DFT results

HfZr<sub>3</sub>N<sub>4</sub> in Pm-3m
functional: r²SCAN
K<sub>0</sub>: 269 GPa